Simulation summary

FeNiP6 (Pn-3, no. 201) | r²SCAN | total spin moment per formula unit 0.00 μB